[r²SCAN+D3(BJ)] Mg₂CdZnO₄ [I4̄2m], (001)-plane biaxial strain: +0.8%: energy relative to the unstrained cell = 0.380 meV/atom, mean in-plane stress, positive in tension = 0.591 GPa
[r²SCAN] ZnGa₂STe₂Se [P1], (100)-plane biaxial strain: +0.8%: energy relative to the unstrained cell = 0.787 meV/atom, mean in-plane stress, positive in tension = 0.581 GPa
[GGA-PBEsol] CsLaCdTe₃ [Cmcm], uniaxial strain ε = +1.5% along [100]: energy relative to the unstrained cell = 0.945 meV/atom, uniaxial stress, positive in tension = 0.553 GPa
[r²SCAN] GaAl3N4 [P-43m], +0.75% biaxial strain in the (111) plane: energy relative to the unstrained cell = 1.729 meV/atom, mean in-plane stress, positive in tension = 3.696 GPa